Formula  Space group  Method  Shortest interatomic contact [Å]
CsSbF4  C2  HSE06 hybrid DFT  1.936